Simulation summary

hollandite-type manganese dioxide by derived from the RPA on the spins' coupling (on r²SCAN+U's orbitals) → RPA stabilisation of the most favourable antiparallel state with respect to the ferromagnet 46 meV per magnetic atom